DFT results

r2SCAN+D3 run on Mn2ZnAs2 (P-3m1) (remark: D3 may have made this false) finished: formation energy = -0.33 eV/atom
r2SCAN run on CaZrIr2 (P4/mmm) finished: formation energy = -0.72 eV/atom
r2SCAN run on SnSiP2 (I-42d) finished: formation energy = 0.06 eV/atom
SCAN run on KLaTi2O6 (P4/mmm) (remark: doubtful: it includes the strain energy of another functional's geometry) finished: formation energy = -3.43 eV/atom
MACE-MPA-0 (machine-learned potential) run on Ba2CuNiGe6 (Amm2) finished: formation energy = -0.39 eV/atom
r2SCAN run on yttrium monocarbide (Cmcm) finished: formation energy = -0.10 eV/atom
r2SCAN run on Sr2Cu3ZnGa4 (P-4m2) finished: formation energy = -0.33 eV/atom
r2SCAN run on SrPd4Ga6 (P-6m2) finished: formation energy = -0.61 eV/atom
r2SCAN+rVV10 run on HgTe7 (P3_121) finished: formation energy = -0.04 eV/atom
r2SCAN run on ScMnRh2 (P4/mmm) finished: formation energy = -0.80 eV/atom
r2SCAN+rVV10 run on LiPb2SbTe4 (P2/m) finished: formation energy = -0.47 eV/atom
r2SCAN run on Ti2Ge2Nb2N3 (P-3m1) finished: formation energy = -1.12 eV/atom
SCAN run on La2Pd2Ga4SiGe (Pmm2), 1/1 SL (remark: doubtful: it includes the strain energy of another functional's geometry) finished: formation energy = -0.80 eV/atom
AM05 run on Fe2Al3Ga (C2) finished: formation energy = -0.33 eV/atom
PBEsol+SOC run on WRh (Pmma) finished: formation energy = -0.17 eV/atom
r2SCAN run on Zn6CF16 (I-43m) finished: formation energy = -2.30 eV/atom
B3LYP run on copper metaborate CuB2O4 finished: formation energy = -2.13 eV/atom
r2SCAN+U run on Ce2AtBr5 (Pm) finished: formation energy = -2.10 eV/atom
PET-OMat-S (machine-learned potential) run on AuSn2Sb (R-3m) finished: formation energy = -0.10 eV/atom
LDA run on Nb5Au3 (P4/mmm) (remark: doubtful: it includes the strain energy of another functional's geometry) finished: formation energy = -0.15 eV/atom
optB86b-vdW run on TiW7 (R-3m) finished: formation energy = -0.07 eV/atom
r2SCAN+rVV10 run on MgZn3Ga2Sb2N8 (P1) finished: formation energy = -0.32 eV/atom
r2SCAN run on Ti3ZnN (Cmcm) finished: formation energy = -1.00 eV/atom
HSE06 run on ScV2 (P6/mmm) finished: formation energy = 0.22 eV/atom
MACE-MPA-0 (machine-learned potential) run on RhIr2Mg3 (P4/mmm) finished: formation energy = -0.34 eV/atom
r2SCAN run on Sn4SSeTe2 (C2/m) finished: formation energy = -0.32 eV/atom
LDA run on InGaAlAs3 (Cm) finished: formation energy = -0.32 eV/atom
r2SCAN+U run on KNaNi2O4 (P21/c) finished: formation energy = -1.27 eV/atom
r2SCAN+rVV10 run on SmBr2F (R3m) finished: formation energy = -2.98 eV/atom
r2SCAN run on K3Tl2Br5 (I4/mmm) finished: formation energy = -1.68 eV/atom
r2SCAN run on TiWC2 (R-3m) finished: formation energy = -0.50 eV/atom
PBEsol run on HfZrInN (P-3m1) finished: formation energy = -1.18 eV/atom